Within DFT-PBEsol, Ta$_2$MoC$_2$Si [I4mm, tetragonal] is found to have a conventional cell volume (Z = 2) of 158.3 Å³.

Within DFT-PBEsol, Co$_3$Al$_2$B$_2$ [Cmmm, orthorhombic] is found to have a volume of the unit cell of 133.7 Å³ and a number of atoms in the cell of 14.

BaSrCuP$_2$ [Cmc2$_1$, orthorhombic] was studied in SevenNet-l3i5 (machine-learned potential), where its conventional cell volume (Z = 4) equals 545.8 Å³.

Within PBE+D4, cubic CdS [F$\bar{4}$3m, cubic] is found to have a unit cell volume (8 atoms) of 201.7 Å³ and a volume per atom of 25.21 Å³.